DFT results

LaAu4 (I4/mmm) | PBEsol | cell volume 209.5 Å³ | number of atoms in the cell 10
VAu2 (Immm) | HSE06 (remark: not the ground state; doubtful: it relaxed to a cell whose proportions differ from the given one's by over 8%) | unit cell volume (6 atoms) 103.5 Å³
MgCd2ZnSe4 (P3m1) | PBEsol | conventional cell volume (8 atoms) 209.4 Å³ | volume per atom 26.17 Å³
Ta6CN5 (R32) | PET-OMat-S (machine-learned potential) | volume of the conventional unit cell (hexagonal axes, 36 atoms) 397.0 Å³
TaPt2S2Se4 (P3m1) | rVV10 | cell volume (Z = 1) 197.3 Å³
CdBH5 (C2/c) | HSE06 | unit cell volume 293.4 Å³ | number of atoms in the cell 28 | volume per atom 10.48 Å³
trirutile MnSb2O6 | r2SCAN+U | unit-cell volume 211.0 Å³ | number of atoms in the cell 18
IrTeBr (Pmmn) | r2SCAN+D4 | unit cell volume 153.8 Å³ | number of atoms in the cell 6 | volume per atom 25.64 Å³
BaCuSn2Ge (I4mm) | r²SCAN | volume of the conventional unit cell 248.0 Å³ | number of atoms in the cell 10 | volume per atom 24.80 Å³
TiSi2 (P2_1/m) | MACE-MPA-0 (machine-learned potential) | conventional cell volume 85.84 Å³ | number of atoms in the cell 6
Ru2NiCu (R-3m) | HISS | unit cell volume (hexagonal axes, Z = 3) 147.0 Å³
Cs3AgZnGaSb3 (Pmn21) | HSE06+D3 | unit cell volume (Z = 2) 563.6 Å³ | volume per atom 31.31 Å³
C (R-3) | PBEsol | conventional cell volume (hexagonal axes) 133.2 Å³ | number of atoms in the cell 24 | volume per atom 5.551 Å³
Te4As3PI4 (P3m1) | LDA | unit cell volume (12 atoms) 359.6 Å³
CsRbCu6Se4 (Cm) | PBEsol | volume of the conventional unit cell 489.1 Å³ | number of atoms in the cell 24
MgGaAlS3Te (P1) | r²SCAN | unit cell volume (Z = 1) 172.8 Å³ | volume per atom 24.69 Å³
Ti4VSi2B (I4/mcm) | r²SCAN | unit-cell volume (32 atoms) 438.4 Å³
AgMgSiTe3 (P-31m) | r2SCAN+rVV10 | cell volume 328.0 Å³ | number of formula units Z 2
HfZr4 (I4/m) | PET-OMat-S (machine-learned potential) | volume of the unit cell 230.5 Å³ | number of formula units Z 2 | volume per atom 23.05 Å³
SrTl (Pm-3m) | PBEsol | unit cell volume 65.04 Å³ | number of atoms in the cell 2
ScNbFe3Al (R3m) | r²SCAN | cell volume (hexagonal axes) 260.5 Å³ | number of atoms in the cell 18
Sn5C (P3m1) | LDA | cell volume V 162.8 Å³ | number of formula units Z 1
ordered CdSe0.75S0.25 (P-43m) | PET-OMAD-S+D3(BJ) (machine-learned potential) | unit cell volume 211.3 Å³ | number of atoms in the cell 8 | volume per atom 26.41 Å³
Ba3ScAlO6 (Cmcm) | rigid-ion Morse (force field) | unit cell volume 692.0 Å³ | number of formula units Z 4 | volume per atom 15.73 Å³